- Ga4SnS7 in Pc: BEEF-vdW volume of the conventional unit cell (Z = 2) 593.0 Å³
- Fe2Ni in P-3m1, no. 164: r²SCAN volume of the conventional unit cell (3 atoms) 34.38 Å³
- PtPdSi in P-62m, no. 189: r2SCAN+SOC volume of the conventional unit cell 129.5 Å³, number of atoms in the cell 9
- SrZrO3 in P63/mmc, no. 194: GGA-PBEsol unit cell volume 438.6 Å³, number of formula units Z 6, volume per atom 14.62 Å³
- SnGe in P63/mmc, no. 194: GGA-PBE cell volume V 100.5 Å³, number of formula units Z 2
- MgAgGaSe3 in Cm, no. 8: optB86b-vdW cell volume V 306.7 Å³, number of formula units Z 2
- CaCo(SeO4)2 in R-3, no. 148: r2SCAN+U unit-cell volume (hexagonal axes, Z = 3) 438.5 Å³
- C2Si3Ge5 in R3m, no. 160: PET-OMAD-S (machine-learned potential) cell volume V (hexagonal axes, 30 atoms) 520.3 Å³
- ZrNbCSi in R3m, no. 160: GGA-PBEsol volume of the unit cell (hexagonal axes) 177.3 Å³, number of atoms in the cell 12
- Ti3ZrSi8 in Cm, no. 8: GGA-PBE unit cell volume 360.7 Å³, number of atoms in the cell 24, volume per atom 15.03 Å³
- BaHfPb2O6 in F-43m, no. 216: r²SCAN unit cell volume 592.2 Å³, number of atoms in the cell 40
- Al in Fm-3m: GGA-PBEsol unit-cell volume 64.63 Å³, number of atoms in the cell 4
- Nb2CN in Fd-3m, no. 227: PET-OMAD-S (machine-learned potential) unit cell volume (64 atoms) 693.3 Å³
- CuAl2-type Ta2Ni: SOGGA volume of the unit cell (Z = 4) 181.6 Å³
- KReBr6 in R-3: PET-OMat-S (machine-learned potential) cell volume (hexagonal axes, 24 atoms) 863.8 Å³
- VAl4 in I4/m: DFT-LDA volume of the unit cell (10 atoms) 145.0 Å³, volume per atom 14.50 Å³
- CdHgS2 in Pmc21, no. 26: GGA-PBEsol unit-cell volume 200.2 Å³, number of atoms in the cell 8, volume per atom 25.03 Å³
- Cs3Bi2I6Cl3 in P-3m1, no. 164: PBE+D3 unit cell volume 589.7 Å³, number of formula units Z 1
- Y4Fe4In in C2/m, no. 12: r²SCAN cell volume (18 atoms) 389.7 Å³
- Mg2HgCdSe4 in P3m1, no. 156: MACE-MPA-0 (machine-learned potential) cell volume V (8 atoms) 231.3 Å³
- C16H10HgN4O2 in P-1, no. 2: rVV10 conventional cell volume 339.7 Å³, number of atoms in the cell 33
- In8Al2N8BiSb in Pm, no. 6: r²SCAN cell volume (Z = 1) 358.7 Å³
- TiGeO4 in Cmmm, no. 65: r²SCAN cell volume V 118.6 Å³, number of formula units Z 2, volume per atom 9.880 Å³
- Na5Al3F14 in P4/mnc: r²SCAN volume of the conventional unit cell 501.6 Å³, number of atoms in the cell 44, volume per atom 11.40 Å³